Calculated properties

Formula & Symmetry & Case & Functional & Remark & Result & lab value \\
\hline
I4/mmm Li$_{2}$CN$_{2}$(101) covered by I-42d SiO$_{2}$(100) & - & - & r2SCAN+rVV10 & - & minimum atom–atom distance between film and substrate 1.72 Å & - \\
HfO$_{2}$–La$_{2}$O$_{3}$–Al$_{2}$O$_{3}$–Ta$_{2}$O$_{5}$ glass (54 mol% HfO$_{2}$, 22.6 mol% La$_{2}$O$_{3}$, 18.2 mol% Al$_{2}$O$_{3}$, 5.1 mol% Ta$_{2}$O$_{5}$) & - & - & r2SCAN+rVV10 & a learned potential made the glass & optical relative permittivity ε$_{opt}$ 3.92; static relative permittivity 19.0 & - \\
NbSr$_{2}$O$_{4}$ & No. 139 & - & GGA-PBEsol & - & lowest zone-center optical phonon frequency (negative if imaginary) 87.96 cm-1 & - \\
FeNa$_{2}$H$_{4}$ & No. 69 & parallel spins & GGA-PBEsol & - & density of electronic states g(E) within roughly 0.4 eV on either side of the Fermi level 0.393 states/eV per atom; spin polarization around the Fermi energy -69.56 %; largest atomic spin magnetic moment 0.844 Bohr magnetons & - \\
orthorhombic GeS & Pnma & - & r2SCAN+rVV10 & - & density 4.12 g/cm3; ΔE vs. competing phases 20 meV atom⁻¹; atomisation energy per atom 3.85 eV atom⁻¹ & density = 4.24 g/cm³ (orthorhombic), cohesive energy = 715 kJ/mol (heats of formation) \\
carbon disulfide & No. 60 & - & HSE06+BSE & - & E$_{b}$^exc of the direct-exciton ground state 2.850 eV & - \\
thallium bismuth sulfide & No. 166 & structure relaxed with r2SCAN+rVV10 & QSGW with the vertex & - & calculated smallest direct gap 0.97 eV & band gap = 0.4 eV \\
SnCdPb$_{6}$Te$_{8}$ & No. 10 & - & GAM & doubtful: it includes the strain energy of another functional's geometry & enthalpy of formation -0.22 eV atom⁻¹ & - \\
SnSrBa & No. 62 & - & r2SCAN meta-GGA & - & ε$_{∞}$ 14.6; ε$_{ion}$ 13.1; n 3.82; optical birefringence 0.315; sub-gap reflectivity R 0.342; optical polarizability 24.4 Å³ per formula unit & - \\
AgGeSiP$_{3}$ & No. 8 & Sb substitutional on Ge (SbGe), at the allowed chemical potentials that minimize its formation energy & r2SCAN with HSE06 band edges & - & E$_{form}$ (E$_{F}$ at midgap) 1.45 eV & - \\
gamma-selenium dioxide & - & +3.6% shear deformation between [001] and [100] & B1WC & - & calculated bandgap 4.95 eV & - \\
Ge$_{35}$Te$_{28}$As$_{24}$Se$_{13}$ glass & - & - & r2SCAN meta-GGA & a learned potential made the glass & static relative permittivity 20.526 & - \\